Mg2FePt5 in Pbam by DFT-r2SCAN => magnetic moment 0.00 μB per formula unit
Rh2Co3Cu3Al8 in Pmm2, no. 25 by DFT-PBEsol (remark: another spin order may be lower) => magnetic moment 0.58 μB per formula unit
BiCdO2I in P4mm, no. 99 by r2SCAN+D4 => total spin moment 0.00 μB/formula unit
K2TiCl6 in I4/m, no. 87 by DFT-r2SCAN => total magnetic moment 0.00 μB per formula unit
Ca2OF2 in P-3m1, no. 164 by DFT-r2SCAN => total spin moment 0.00 μB/formula unit
Zn2Ti3O8 in P63mc, no. 186 by r2SCANh => total spin moment per formula unit 0.00 μB
CuGa3O6 in Cm, no. 8 by DFT-r2SCAN => magnetic moment 0.00 μB/formula unit
ZnZr6N4 in Cmcm, no. 63 by revTPSS => total spin moment 0.00 μB/formula unit
Ni2Ag15O3 in P-3m1 by DFT-PBEsol => net magnetic moment 0.00 μB/formula unit
La3CI6 in P-1, no. 2 by DFT-r2SCAN => total magnetic moment 0.00 μB per formula unit
RbPO2F2 in Pnma, no. 62 by DFT-r2SCAN => net magnetic moment 0.00 μB per formula unit
GeWO4 in Pna21, no. 33 by r2SCANh => net magnetic moment 0.00 μB per formula unit
YMg2Co in P-1, no. 2 by DFT-r2SCAN => magnetic moment per formula unit 0.00 μB
SbAsSe3 in Pnma, no. 62 by HSE06+D3 => net moment 0.00 μB/formula unit
WReSSe3 in P3m1, no. 156 by r2SCAN+rVV10 (remark: another spin order may be lower) => total spin moment 0.93 μB per formula unit
K2BeSiS4 in C2, no. 5 by DFT-r2SCAN => net magnetisation per formula unit 0.00 Bohr magnetons